Simulation summary

| formula | space group | system | theory | remark | result |
|---|---|---|---|---|---|
| Ca4P6O19 | P-1, triclinic | lanthanum on the calcium site, atomic position 2i: 0.19, 0.01, 0.63 | r2SCAN with HSE06 band edges | - | zero phonon line (hole capture at charge -3) 5.18 eV; relaxation energy (hole capture at charge -3) 2.24 eV; mean phonon energy (hole capture at charge -3) 64 meV; lower bound on the Huang Rhys factor (hole capture at charge -3) 35.2; classical barrier to nonradiative capture (hole capture at charge -3) 0.96 eV; emission peak if radiative (hole capture at charge -3) 2.94 eV |
| wurtzite GaN | P63mc, hexagonal | antisite gallium on the nitrogen sublattice | r2SCAN with HSE06 band edges | further charges may be stable | zero phonon line (electron capture at charge +2) 2.04 eV; mean phonon energy (electron capture at charge +2) 37 meV |
| Ga2Te3 | Cc, monoclinic | tellurium-site vacancy, Wyckoff site 4a, x = 0.13, y = 0.42, z = 0.36 | r2SCAN+rVV10 with HSE06 band edges | - | zero phonon line (hole capture at charge -1) 0.91 eV; relaxation energy (hole capture at charge -1) 0.29 eV; mean phonon energy (hole capture at charge -1) 12 meV; lower bound on the Huang Rhys factor (hole capture at charge -1) 23.8; classical barrier to nonradiative capture (hole capture at charge -1) 0.34 eV; emission peak if radiative (hole capture at charge -1) 0.62 eV |
| BiMg2O2(PO4) | Pnma | Al on Mg's site, site 4c at 0.4 0.25 0.19 | r2SCAN with HSE06 band edges | further charges may be stable | zero phonon line (hole capture at charge 0) 3.90 eV; relaxation energy (hole capture at charge 0) 1.42 eV; mean phonon energy (hole capture at charge 0) 43 meV; lower bound on the Huang Rhys factor (hole capture at charge 0) 33.4; classical barrier to nonradiative capture (hole capture at charge 0) 1.08 eV; emission peak if radiative (hole capture at charge 0) 2.48 eV |
| Lu3ScO6 | R-3, rhombohedral | lutetium self-interstitial | r2SCAN with HSE06 band edges | - | zero phonon line (hole capture at charge +2) 3.77 eV; relaxation energy (hole capture at charge +2) 1.26 eV; mean phonon energy (hole capture at charge +2) 46 meV; lower bound on the Huang Rhys factor (hole capture at charge +2) 27.2; classical barrier to nonradiative capture (hole capture at charge +2) 1.25 eV; emission peak if radiative (hole capture at charge +2) 2.51 eV |
| FePS | P21/c | Cl on S's site | r2SCAN with HSE06 band edges | - | zero phonon line (hole capture at charge 0) 0.74 eV; relaxation energy (hole capture at charge 0) 0.17 eV; mean phonon energy (hole capture at charge 0) 41 meV; lower bound on the Huang Rhys factor (hole capture at charge 0) 4.1; classical barrier to nonradiative capture (hole capture at charge 0) 0.49 eV; emission peak if radiative (hole capture at charge 0) 0.57 eV |
| RbPaS3 | Pm-3m, cubic | phosphorus on the sulfur site | r2SCAN+rVV10 with HSE06 band edges | - | zero phonon line (electron capture at charge 0) 1.27 eV; relaxation energy (electron capture at charge 0) 0.40 eV; mean phonon energy (electron capture at charge 0) 26 meV; lower bound on the Huang Rhys factor (electron capture at charge 0) 15.4; classical barrier to nonradiative capture (electron capture at charge 0) 0.47 eV; emission peak if radiative (electron capture at charge 0) 0.87 eV |
| ordered W0.5Mo0.5S2 | Amm2, orthorhombic | hydrogen interstitial | r2SCAN+rVV10 with HSE06 band edges | - | zero phonon line (hole capture at charge 0) 0.96 eV; relaxation energy (hole capture at charge 0) 0.51 eV; emission peak if radiative (hole capture at charge 0) 0.46 eV; emission width at 300 K (hole capture at charge 0) 0.42 eV |
| BaS2 | C2/c | As on S's site | r2SCAN+rVV10 with HSE06 band edges | - | zero phonon line (hole capture at charge -1) 1.52 eV; relaxation energy (hole capture at charge -1) 0.49 eV; mean phonon energy (hole capture at charge -1) 23 meV; lower bound on the Huang Rhys factor (hole capture at charge -1) 21.8; classical barrier to nonradiative capture (hole capture at charge -1) 0.53 eV; emission peak if radiative (hole capture at charge -1) 1.02 eV |
| SbPS4 | P-1, triclinic | hydrogen interstitial | r2SCAN+rVV10 with HSE06 band edges | - | zero phonon line (electron capture at charge 0) 1.52 eV; relaxation energy (electron capture at charge 0) 0.75 eV; mean phonon energy (electron capture at charge 0) 32 meV; lower bound on the Huang Rhys factor (electron capture at charge 0) 23.3; classical barrier to nonradiative capture (electron capture at charge 0) 0.20 eV; emission peak if radiative (electron capture at charge 0) 0.77 eV |
| Sr3Ga3SbSi2O14 | P321, trigonal | nitrogen on the oxygen site, at (x, y, z) = (0.09, 0.22, 0.77), Wyckoff 6g | r2SCAN with HSE06 band edges | - | zero phonon line (electron capture at charge 0) 2.81 eV; relaxation energy (electron capture at charge 0) 1.44 eV; mean phonon energy (electron capture at charge 0) 49 meV; lower bound on the Huang Rhys factor (electron capture at charge 0) 29.5; classical barrier to nonradiative capture (electron capture at charge 0) 0.32 eV; emission peak if radiative (electron capture at charge 0) 1.37 eV |
| ternary skutterudite Ge3Ir2S3 | R-3, rhombohedral | bromine on the sulfur site, frac. coords [0.03, 0.19, 0.83], Wyckoff symbol 18f | r2SCAN with HSE06 band edges | - | zero phonon line (hole capture at charge -1) 0.91 eV; relaxation energy (hole capture at charge -1) 0.40 eV; mean phonon energy (hole capture at charge -1) 20 meV; lower bound on the Huang Rhys factor (hole capture at charge -1) 20.3; classical barrier to nonradiative capture (hole capture at charge -1) 0.16 eV; emission peak if radiative (hole capture at charge -1) 0.51 eV |
| Ca2Mg(PO4)2·2H2O | P-1, triclinic | magnesium-site vacancy | r2SCAN with HSE06 band edges | further charges may be stable | zero phonon line (electron capture at charge -1) 5.11 eV; relaxation energy (electron capture at charge -1) 2.11 eV; mean phonon energy (electron capture at charge -1) 101 meV; lower bound on the Huang Rhys factor (electron capture at charge -1) 20.9; classical barrier to nonradiative capture (electron capture at charge -1) 1.06 eV; emission peak if radiative (electron capture at charge -1) 3.00 eV |
| YBiO3 | R3c, rhombohedral | oxygen-site vacancy | r2SCAN with HSE06 band edges | further charges may be stable | zero phonon line (hole capture at charge 0) 2.41 eV; relaxation energy (hole capture at charge 0) 0.80 eV; mean phonon energy (hole capture at charge 0) 39 meV; lower bound on the Huang Rhys factor (hole capture at charge 0) 20.3; classical barrier to nonradiative capture (hole capture at charge 0) 0.81 eV; emission peak if radiative (hole capture at charge 0) 1.61 eV |
| CaGe4O9 | C2, monoclinic | calcium-site vacancy | r2SCAN with HSE06 band edges | - | zero phonon line (electron capture at charge -1) 3.19 eV; relaxation energy (electron capture at charge -1) 1.36 eV; mean phonon energy (electron capture at charge -1) 61 meV; lower bound on the Huang Rhys factor (electron capture at charge -1) 22.4; classical barrier to nonradiative capture (electron capture at charge -1) 0.62 eV; emission peak if radiative (electron capture at charge -1) 1.83 eV |
| Ag2CdSiTeSe3 | Cm, monoclinic | selenium-site vacancy, Wyckoff site 2a, x = 0.85, y = 0, z = 0.7 | r2SCAN+rVV10 with HSE06 band edges | - | zero phonon line (hole capture at charge -1) 1.02 eV; relaxation energy (hole capture at charge -1) 0.17 eV; mean phonon energy (hole capture at charge -1) 26 meV; classical barrier to nonradiative capture (hole capture at charge -1) 1.03 eV; emission peak if radiative (hole capture at charge -1) 0.84 eV; emission width at 300 K (hole capture at charge -1) 0.23 eV |
| Sc2W3O12 | Pbcn | Sc on W's site, site 8d at 0.14 0.4 0.38 | r2SCAN with HSE06 band edges | further charges may be stable | zero phonon line (hole capture at charge -1) 3.05 eV; relaxation energy (hole capture at charge -1) 1.20 eV; mean phonon energy (hole capture at charge -1) 61 meV; lower bound on the Huang Rhys factor (hole capture at charge -1) 19.7; classical barrier to nonradiative capture (hole capture at charge -1) 0.72 eV; emission peak if radiative (hole capture at charge -1) 1.85 eV |
| SrCuScSe2S | Cmcm | interstitial H | r2SCAN with HSE06 band edges | - | zero phonon line (hole capture at charge -1) 1.01 eV; relaxation energy (hole capture at charge -1) 0.53 eV; mean phonon energy (hole capture at charge -1) 58 meV; lower bound on the Huang Rhys factor (hole capture at charge -1) 9.1; classical barrier to nonradiative capture (hole capture at charge -1) 0.11 eV; emission peak if radiative (hole capture at charge -1) 0.48 eV |
| Pb6B10O21 | P-1, triclinic | beryllium on the boron site, atomic position 2i: 0.44, 0.57, 0.8 | r2SCAN with HSE06 band edges | further charges may be stable | zero phonon line (electron capture at charge 0) 3.42 eV; relaxation energy (electron capture at charge 0) 1.32 eV; mean phonon energy (electron capture at charge 0) 85 meV; classical barrier to nonradiative capture (electron capture at charge 0) 0.84 eV; emission peak if radiative (electron capture at charge 0) 2.10 eV; emission width at 300 K (electron capture at charge 0) 0.82 eV |
| Mg3WO6 | R-3, rhombohedral | magnesium-site vacancy | r2SCAN with HSE06 band edges | - | zero phonon line (electron capture at charge -1) 2.77 eV; relaxation energy (electron capture at charge -1) 1.54 eV; mean phonon energy (electron capture at charge -1) 56 meV; lower bound on the Huang Rhys factor (electron capture at charge -1) 27.6; classical barrier to nonradiative capture (electron capture at charge -1) 0.25 eV; emission peak if radiative (electron capture at charge -1) 1.24 eV |
| delafossite AgScO2 | R-3m, rhombohedral | manganese on the scandium site | r2SCAN with HSE06 band edges | - | zero phonon line (electron capture at charge +1) 1.77 eV |
| ordered BaSe0.25S0.75 | Cmmm, orthorhombic | nitrogen on the sulfur site, Wyckoff position 2d (0, 0, 0.5) | r2SCAN+rVV10 with HSE06 band edges | - | zero phonon line (hole capture at charge -1) 1.90 eV; relaxation energy (hole capture at charge -1) 0.60 eV; mean phonon energy (hole capture at charge -1) 18 meV; lower bound on the Huang Rhys factor (hole capture at charge -1) 33.5; classical barrier to nonradiative capture (hole capture at charge -1) 0.71 eV; emission peak if radiative (hole capture at charge -1) 1.30 eV |
| tetragonal ZrO2 | - | copper interstitial | HSE06 hybrid DFT | further charges may be stable | zero phonon line (electron capture at charge +2) 3.43 eV; relaxation energy (electron capture at charge +2) 1.55 eV; mean phonon energy (electron capture at charge +2) 58 meV; lower bound on the Huang Rhys factor (electron capture at charge +2) 26.6; classical barrier to nonradiative capture (electron capture at charge +2) 0.57 eV; emission peak if radiative (electron capture at charge +2) 1.88 eV |
| ordered Mg0.5Zn0.5Te | I-42d, tetragonal | tellurium-site vacancy | r2SCAN+rVV10 with HSE06 band edges | further charges may be stable | zero phonon line (electron capture at charge +2) 1.42 eV; relaxation energy (electron capture at charge +2) 0.87 eV; mean phonon energy (electron capture at charge +2) 9 meV; lower bound on the Huang Rhys factor (electron capture at charge +2) 94.9; classical barrier to nonradiative capture (electron capture at charge +2) 0.08 eV; emission peak if radiative (electron capture at charge +2) 0.54 eV |